1. NbWS$_4$ (P$\bar{6}$m2): DFT (LDA) volume of the conventional unit cell 105.5 Å³, number of atoms in the cell 6
2. In$_2$ZrSe$_3$ (P2$_1$/m): rev-vdW-DF2 volume of the conventional unit cell 325.8 Å³, number of atoms in the cell 12, volume per atom 27.15 Å³
3. Mg4W3TeO16 (P2): DFT-HSE06 volume of the conventional unit cell 262.8 Å³, number of atoms in the cell 24, volume per atom 10.95 Å³
4. B$_5$N$_4$P (I$\bar{4}$m2): vdW-DF2 volume of the conventional unit cell 143.9 Å³, number of atoms in the cell 20, volume per atom 7.197 Å³